First-principles data

r2SCAN predicts that Ni2Pt8Ge (space group C2/m) has a site-resolved magnetic moment (Ni) of 1.10 μB. r2SCAN+rVV10 predicts that Ba2 K1 La1 S4 (space group P2/m) has a heat of formation of -2.26 eV/atom. r2SCAN+rVV10 predicts that a film of ErAuSn(100) (F-43m) on holmium nitride (100) (Fm-3m) has an interface separation energy of 0.884 J/m2, a shortest film–substrate distance of 2.23 Å and a dipole-induced potential shift at the interface of 0.911 eV. HSEsol gives Al1 Cr2 Mn3 (space group P4/mmm) (-1.5% biaxial strain in the (001) plane) a DOS near E_F (about ±0.2 eV) of 0.258 states/eV per atom, a ΔE vs. the undeformed cell of 10.01 meV atom⁻¹ and an average in-plane stress (σ_xx + σ_yy)/2 (tensile > 0) of -9.846 GPa. r2SCAN gives Gd2S3-type Sc2O3 (space group Pnma) a single-axis rms displacement u_rms (Sc, 298 K) of 0.069 Å and a single-axis rms displacement u_rms (O, 298 K) of 0.075 Å. r2SCAN+rVV10 gives Ba2 In1 Se5 Zr1 (space group Cmc2_1) an elastic modulus c44 of 20.5 GPa, an elastic modulus c55 of 33.9 GPa and an elastic modulus c66 of 26.2 GPa. PET-OMAD-S (machine-learned potential) gives Al1 As2 In4 N3 (space group Cm) a lowest optical-branch frequency at the BZ center (negative for an imaginary mode) of 51.79 cm-1. r2SCAN+rVV10 predicts that Pu1 Te6 Tl3 U2 (space group C2/m) has a hole effective mass along the a axis of 0.45 m_0 and a hole effective mass along b of 1.6 m_0.